Calculated properties

orthorhombic Fe₂Ge₄IrRuSr₂ (C222) by DFT-r2SCAN => unit-cell volume 376.0 Å³, number of formula units Z 2, volume per atom 18.80 Å³
La3NiZn (C2/m) by DFT-r2SCAN => unit-cell volume 520.6 Å³, number of atoms in the cell 20, volume per atom 26.03 Å³
Na8Ag2Hg2S7 (Fmm2) by DFT-r2SCAN => unit-cell volume 1761 Å³, number of atoms in the cell 76
Sr2YSbO6 (C2/m) by DFT-HSE06 => unit-cell volume (Z = 2) 280.2 Å³
wurtzite zinc oxide (P6₃mc) by PBEsol+D3 => unit-cell volume 46.62 Å³, number of formula units Z 2
hexagonal Al₂Ba₂CuZn (P6̄m2) by DFT-PBEsol => unit-cell volume (Z = 1) 165.4 Å³
CdHgS2 (P-4m2) by DFT-PBEsol => unit-cell volume (4 atoms) 100.6 Å³
rhombohedral SeSn₂Te (R3̄m) by MACE-MPA-0 (machine-learned potential) => unit-cell volume (hexagonal axes) 360.9 Å³, number of formula units Z 3, volume per atom 30.08 Å³
Ba2SrNb2O8 (R-3m) by SevenNet-l3i5+D3(BJ) (machine-learned potential) => unit-cell volume (hexagonal axes, 39 atoms) 671.0 Å³
In2Al2PAs3 (P-4m2) by DFT (LDA) => unit-cell volume 192.1 Å³, number of formula units Z 1
hexagonal ScN (scandium nitride) (P6₃/mmc) by MACE-MPA-0+D3(BJ) (machine-learned potential) => unit-cell volume (4 atoms) 52.29 Å³, volume per atom 13.07 Å³
BaScHfSbS6 (Pc) by HSEsol => unit-cell volume (Z = 2) 472.8 Å³
tetragonal ordered Mg₀.₅Cd₀.₅Se (P4/mmm) by BEEF-vdW => unit-cell volume 91.58 Å³, number of atoms in the cell 4
orthorhombic TiNI (titanium nitride iodide) (Pca2₁) by r2SCAN+rVV10 => unit-cell volume (12 atoms) 307.4 Å³
Ra2FeMoO6 (I4/mmm) by DFT-r2SCAN => unit-cell volume 551.2 Å³, number of formula units Z 4, volume per atom 13.78 Å³
cubic CuHfInPd (F4̄3m) by DFT-r2SCAN => unit-cell volume (Z = 4) 269.3 Å³, volume per atom 16.83 Å³